Calculated properties

Calculations on the (110) face of Nb2Ru3Al (P4/mmm) (8.7 Å thick film) with optB86b-vdW yield a theoretical bandgap of 0.00 eV.

Calculations on Cl substituting for Te (site 3 of 4) in BeZn3Te4 (P3m1) (1 in 16) with r2SCANh (remark: doubtful) yield a total magnetic moment per cell of 0.500 μB and a largest local spin magnetic moment μ_spin of 0.053 μB.

Calculations on the 121Sb Mössbauer spectrum of Sr6Sb3O2 (I4/mmm) with r2SCAN+rVV10 yield a mean isomer shift δ with respect to InSb of 1.19 mm/s.

Calculations on In2SnO5 (Cmcm) (600 K) with r2SCAN meta-GGA yield a phonon thermal conductivity (κph) of 4.1 W/(m·K), a lattice thermal conductivity κl in the absence of isotopic disorder of 4.1 W/(m·K), a lattice thermal conductivity at a grain size of 100 nm of 3.1 W/(m·K), a phonon thermal diffusivity Dph of 1.5 mm²/s, a CV/V of 2.73 MJ/(m³ K) and an anharmonic linewidth/frequency (heat-capacity-weighted, %) of 6.1.

Calculations on mobile holes (h⁺) in Bi2Ge3O9 (P63/m) with HSE06 + spin-orbit coupling yield a Seebeck coefficient at room temperature and a carrier concentration of 1e+18 cm⁻³ of 551 uV/K, a Seebeck coefficient at room temperature and a carrier concentration of 1e+19 cm⁻³ of 354 uV/K, a Seebeck coefficient at room temperature and a carrier concentration of 1e+20 cm⁻³ of 171 uV/K and a Seebeck coefficient at room temperature and a carrier concentration of 1e+21 cm⁻³ of 48 uV/K.

With r2SCAN meta-GGA, we obtain for Co2GaGe (Fm-3m) ((001) biaxial strain, ε∥ = +4.5%, ε⊥ = 0) a theoretical bandgap of 0.00 eV.

Calculations on Dy2O2Te (I4/mmm) with r2SCAN + spin-orbit coupling yield an intrinsic thermopower at 900 K with a scattering rate proportional to the density of states of 318 uV/K.

With r2SCAN+rVV10, we obtain for an orthorhombic CrB (010)/orthorhombic NdScO3 (101) stack a shortest interfacial contact distance of 1.90 Å and an interface dipole barrier of 1.63 eV.

Calculations on the C_Sn^× defect in zinc-blende SnC (C-rich environment, 32 atoms per supercell) with PET-OMat-S (machine-learned potential) yield a formation enthalpy of 5.08 eV.

Calculations on MgCd3ZnTe5 (R3m) with SOGGA yield an electron band mass of 0.09 m_e.

With r2SCAN meta-GGA, we obtain for Na3PdIn3O8 (R-3m) an E_f of -1.63 eV atom⁻¹.

Calculations on AcP3O9 (C2221) with r2SCAN meta-GGA yield an E above hull of 0.0 meV per atom, a cohesive energy of 5.76 eV atom⁻¹, a density ρ of 3.99 g cm⁻³ and a ΔEf with SOC of -2.744 eV atom⁻¹.

With r2SCAN+rVV10 with HSE06 band edges, we obtain for the cubic SrSe (100)/cubic ZrO2 (111) interface a VBO (SrSe relative to ZrO2) of 2.38 eV and a CBO (SrSe relative to ZrO2) of 0.325 eV.

With r2SCAN+rVV10, we obtain for P4/mmm CoPt(100) on P-3m1 SnSe2(0001) (remark: this method failed a lab check: work of separation) a work of separation per unit area of 1.50 J m-2.

With r2SCAN meta-GGA, we obtain for ZrRh2Pd (P4/mmm) (remark: metallic, and in good metals electrons carry most of the heat) an electronic thermal conductivity from the Wiedemann–Franz law at room temperature of 49 W/(m·K), a bulk modulus divided by modulus of rigidity of 2.09, a longitudinal sound velocity of 5.69 km s⁻¹, a vt of 3.08 km s⁻¹, an average speed of sound of 3.43 km s⁻¹, a Debye temperature of 411 K and a κL,min of 1.1 W/(m·K).

With r2SCAN meta-GGA, we obtain for Al(IO3)3 (P63) an ωLO,max of 843 1/cm.